Simulation summary

1. Co1 O7 Sr3 V1 (space group Aea2, No. 41): PBE+U net magnetic moment 0.00 μB per formula unit